First-principles data

Hf2Ta2C3 (R3m) | r²SCAN+SOC | mean density of states in a window of roughly ±0.2 eV centred on EF: 0.293 states/eV per atom
tetragonal ordered Si0.5Ge0.1Sn0.4 (I-4m2, No. 119) | DFT-PBEsol | elastic-constant Debye temperature TD: 337.7 K
tetragonal CuPdEuP2 (I-4m2, No. 119) | DFT-r2SCAN | normalized first moment of the occupied Cu 3d projected density of states about EF: -3.48 eV | 3p-projected electron count per P site in the occupied bands: 3.7 | normalized first moment of the occupied P 3p projected density of states about EF: -4.57 eV
tetragonal GaAgGeS4 (I-4, No. 82), N substitutional on S (N_S) | DD-RSH-CAM | E(-1/0) - E_VBM: 1.55 eV | E_CBM - E(-1/0): 2.19 eV
orthorhombic Ni10MgSc (Pmmm, No. 47) | r²SCAN + SOC | m_orb(Sc) for M ∥ c: -0.003 μ_B
InGaAl3P5 (R3m), +1.2% biaxial strain in the (0001) plane | SCAN | direction-averaged hole mass mh (harmonic mean): 0.345 mₑ | strain-induced change in total energy: 3.842 meV/atom | average in-plane stress (tensile positive): 2.323 GPa
Fm-3m Pd(110) on top of Pnma YScO3(100) | r²SCAN+rVV10 | minimum distance across the interface d_min: 2.03 Å | interface dipole: 0.842 eV
triclinic CdCuAg2Cl6 (P1, No. 1) | r²SCAN+U | mean Bader charge on silver atoms: 0.64 e | mean Bader charge on copper atoms: 1.01 e | mean Bader charge on cadmium atoms: 1.23 e | mean Bader charge on chlorine atoms: -0.59 e
tetragonal HgAgCs2Cl6 (I4/mmm, No. 139) | DFT-HSE06 | maximum absolute local magnetic moment on Ag (atomic-sphere integration): 0.36 μ_B | maximum absolute local magnetic moment on Cl (atomic-sphere integration): 0.10 μ_B
rhombohedral Au2Pd7Sr3 (R-3m, No. 166) | DFT-r2SCAN | ΔHf: -0.61 eV/atom
MgSc2F8 (C2/m) | DFT-r2SCAN | second-order elastic constant C11: 250 GPa | second-order elastic constant C12: 48.4 GPa | second-order elastic constant C13: 81.6 GPa | second-order elastic constant C22: 211 GPa | second-order elastic constant C23: 35.1 GPa | second-order elastic constant C33: 83.7 GPa
RbLi(BH4)2 (Cmc21) | DFT-r2SCAN | refractive index for light polarized along the a axis: 1.569 | refractive index nb (E ∥ b): 1.548 | nc: 1.566